First-principles data

Calculations on zinc-blende mercuric selenide (+4.5% [001]/[110] shear strain) with revTPSS yield a theoretical band gap of 0.00 eV. In experiments on unstrained HgSe (F-43m), the band gap is 0.0 eV (zero-gap material). With r²SCAN+rVV10, we obtain for Tl2NdSmSe4 (P2/m) an electrons per atom (filled shells, Tl 6s) of 1.9, a band centre from the valence band top (filled shells, Tl 6s) of -4.86 eV, an electrons per atom (filled shells, Tl 6p) of 0.9, an electrons per atom (filled shells, Nd 5d) of 1.8, an electrons per atom (filled shells, Sm 5d) of 1.8 and an electrons per atom (filled shells, Se 4p) of 4.6. With r²SCAN, we obtain for a neutral Pd vacancy defect in PdTh₂Pm (Cmcm) (Pd-rich) a unrelaxed formation energy of 2.40 eV and a change of net moment without 4f moments of 0.0 μB. With r²SCAN+rVV10, we obtain for ZrRbCl₅ (C2/c) a mean Bader basin volume (Rb) of 28.8 Å³, a mean Bader basin volume (Zr) of 11.8 Å³ and a mean Bader basin volume (Cl) of 32.3 Å³. Calculations on Sb4Te3 (R-3m) with r²SCAN+rVV10 yield a volume of 32.2 Å³ per atom. Calculations on Mg on La's site in LaVO4 (P21/c) (in the growth that favours it most) with r²SCAN with HSE06 band edges yield a formation energy with Fermi level in mid gap of 1.67 eV. Calculations on Zn₂Pt₂LaSr (P3̄m1) with r²SCAN (remark: without LO-TO splitting) yield a highest zone-center phonon of 188 cm⁻¹. Calculations on ScCu₄S₄ (I4̄2m) with r²SCAN yield a volume of 17.9 Å³ per atom. With r²SCAN, we obtain for HfZrTiPd4As4 (Pm) a plasma frequency of 1.04 eV, a rms Fermi velocity of 2.42 ×10⁵ m/s, a resistivity times mean free path of 119 ×10⁻¹⁶ Ω m², a lowest plasma frequency of 0.82 eV, a highest plasma frequency of 1.16 eV and a resistivity times mean free path along best axis of 92.7 ×10⁻¹⁶ Ω m². Calculations on CrCa₄N₄ (Pnma) with r²SCAN yield an electron density of states mass of 7.9 m_e, an effective density of conduction states at 300 K of 5.5e+20 per cm³, a distance to the next conduction band of 0.00 eV, a hole mass of 2.1 m_e, a hole density of states mass of 3.0 m_e and an effective density of valence states at 300 K of 1.3e+20 per cm³. Calculations on a random mixed crystal of NiₓCa₁₋ₓNb₂O₆ (x = 0.333) (Pbcn) with r²SCAN+U yield a formation energy of -3.02 eV per atom. Calculations on Ca2Bi2O7 (Imma) with GW (G₀W₀@r²SCAN) yield a theoretical band gap of 2.16 eV.